ZnTiN2 (space group P3m1), (20-21) surface by r²SCAN -> surface energy γ 1.58 J/m2
orthorhombic Hf2Zn3Ga3 (space group Pmmm) by r²SCAN -> n(Ga 4p) per atom summed over filled states 2.5, gallium 4p band centre (filled states only, Fermi level at zero) -3.75 eV